{"compound": "LiCuAl7O14H5", "space_group": "R3m", "method": "HSE06", "calculated minimum direct band gap [eV]": 4.18}